Computed values

Compound; Space group; Case; Theory; Remark; Result
polar orthorhombic O2Zr; -; B(O), at (0.23, 0.96, 0.75), Wyckoff 4a; r2SCAN with HSE06 band edges; further charges may be stable; "zero-phonon line energy E_ZPL for capture of a hole by the defect with charge +1 3.69 eV; relaxation energy for hole capture in charge state +1 0.81 eV; average phonon energy for hole capture in charge state +1 70 meV; lower limit on the Huang–Rhys factor for hole capture by a center of charge +1 11.6; crossing-point barrier for nonradiative multiphonon hole capture by the center in charge state +1 2.53 eV; photoluminescence peak energy for radiative recombination of a valence-band hole with the defect in charge state +1 2.87 eV"
triclinic La2O9W2; #2; H(i); r2SCAN with HSE06 band edges; -; "zero-phonon line energy E_ZPL for capture of a hole by the defect with charge 0 3.66 eV; relaxation energy for hole capture in charge state 0 0.97 eV; average phonon energy for hole capture in charge state 0 78 meV; lower limit on the Huang–Rhys factor for hole capture by a center of charge 0 12.5; crossing-point barrier for nonradiative multiphonon hole capture by the center in charge state 0 1.85 eV; photoluminescence peak energy for radiative recombination of a valence-band hole with the defect in charge state 0 2.68 eV"
monoclinic Al7GaN8; #8; C(N), at (0.81, 0, 1), Wyckoff 2a; DFT-HSE06; -; "zero-phonon transition energy for electron capture by the q = 0 defect 3.68 eV; relaxation energy E_rel (electron capture, initial charge 0) 0.73 eV; average phonon energy for electron capture in charge state 0 73 meV; lower limit of the Huang-Rhys parameter for electron capture at q = 0 10.0; classical nonradiative multiphonon (NMP) barrier for electron capture in charge state 0 2.96 eV; peak photon energy emitted if electron capture by the 0 charge state is radiative 2.95 eV"
zinc-blende ZnSe; F-43m; Hf on Zn's site; DD-RSH-CAM; -; "zero-phonon line energy E_ZPL for capture of a hole by the defect with charge +1 2.05 eV; relaxation energy for hole capture in charge state +1 0.32 eV; average phonon energy for hole capture in charge state +1 26 meV; lower limit on the Huang–Rhys factor for hole capture by a center of charge +1 12.4; crossing-point barrier for nonradiative multiphonon hole capture by the center in charge state +1 2.34 eV; photoluminescence peak energy for radiative recombination of a valence-band hole with the defect in charge state +1 1.73 eV"
high-temperature BaGeO3; -; Al(Ge); r2SCAN with HSE06 band edges; -; "zero-phonon transition energy for electron capture by the q = 0 defect 3.83 eV; relaxation energy E_rel (electron capture, initial charge 0) 1.59 eV; average phonon energy for electron capture in charge state 0 47 meV; peak photon energy emitted if electron capture by the 0 charge state is radiative 2.24 eV; 300 K emission peak width (FWHM) for capture of a CBM electron by the 0 charge state 0.76 eV"
cubic O4SrY2; #227; N(O); r2SCAN with HSE06 band edges; -; "zero-phonon transition energy for electron capture by the q = 0 defect 3.01 eV; average phonon energy for electron capture in charge state 0 45 meV; peak photon energy emitted if electron capture by the 0 charge state is radiative 1.95 eV"
pre-perovskite O3PbTi; -; vanadium replacing Ti; r2SCAN with HSE06 band edges; -; "zero-phonon line energy E_ZPL for capture of a hole by the defect with charge 0 2.12 eV; relaxation energy for hole capture in charge state 0 0.87 eV; average phonon energy for hole capture in charge state 0 69 meV; lower limit on the Huang–Rhys factor for hole capture by a center of charge 0 12.6; crossing-point barrier for nonradiative multiphonon hole capture by the center in charge state 0 0.44 eV; photoluminescence peak energy for radiative recombination of a valence-band hole with the defect in charge state 0 1.24 eV"
hexagonal Ba3O9Te2; #194; F(O), 12k site at (0.16, 0.33, 0.09); r2SCAN with HSE06 band edges; -; "zero-phonon line energy E_ZPL for capture of a hole by the defect with charge -1 2.44 eV; relaxation energy for hole capture in charge state -1 1.26 eV; average phonon energy for hole capture in charge state -1 38 meV; lower limit on the Huang–Rhys factor for hole capture by a center of charge -1 32.9; crossing-point barrier for nonradiative multiphonon hole capture by the center in charge state -1 0.27 eV; photoluminescence peak energy for radiative recombination of a valence-band hole with the defect in charge state -1 1.18 eV"
CaMgSi2O6; C2/c; Ca on Mg's site; r2SCAN with HSE06 band edges; -; "zero-phonon transition energy for electron capture by the q = +1 defect 5.28 eV; relaxation energy E_rel (electron capture, initial charge +1) 1.34 eV; average phonon energy for electron capture in charge state +1 78 meV; lower limit of the Huang-Rhys parameter for electron capture at q = +1 17.3; classical nonradiative multiphonon (NMP) barrier for electron capture in charge state +1 2.89 eV; peak photon energy emitted if electron capture by the +1 charge state is radiative 3.94 eV"
CaGa2Se4; Fddd; interstitial Ga; r2SCAN with HSE06 band edges; further charges may be stable; "zero-phonon transition energy for electron capture by the q = +3 defect 2.48 eV; relaxation energy E_rel (electron capture, initial charge +3) 1.06 eV; average phonon energy for electron capture in charge state +3 13 meV; lower limit of the Huang-Rhys parameter for electron capture at q = +3 80.4; classical nonradiative multiphonon (NMP) barrier for electron capture in charge state +3 0.47 eV; peak photon energy emitted if electron capture by the +3 charge state is radiative 1.42 eV"
orthorhombic F3Y; #62; F(i); DFT-HSE06; -; "zero-phonon transition energy for electron capture by the q = 0 defect 7.51 eV; relaxation energy E_rel (electron capture, initial charge 0) 2.77 eV; peak photon energy emitted if electron capture by the 0 charge state is radiative 4.73 eV; 300 K emission peak width (FWHM) for capture of a CBM electron by the 0 charge state 1.08 eV"
orthorhombic CaO4Sr3; #65; vanadium replacing Ca; r2SCAN with HSE06 band edges; -; "zero-phonon line energy E_ZPL for capture of a hole by the defect with charge +1 2.51 eV; relaxation energy for hole capture in charge state +1 1.24 eV; average phonon energy for hole capture in charge state +1 54 meV; lower limit on the Huang–Rhys factor for hole capture by a center of charge +1 22.9; photoluminescence peak energy for radiative recombination of a valence-band hole with the defect in charge state +1 1.27 eV"